First-principles data

compound; symmetry; functional; field gradient Vzz (La) [×10²¹ V/m²]; field gradient's asymmetry (La); quadrupole coupling size (La) [MHz]; highest NQR line (La) [MHz]; field gradient Vzz (Ni) [×10²¹ V/m²]; field gradient's asymmetry (Ni)
tetragonal Ga2Ni2La; I4/mmm; DFT (r2SCAN); -9.24; 0.00; 46.0; 9.87; 0.32; 0.00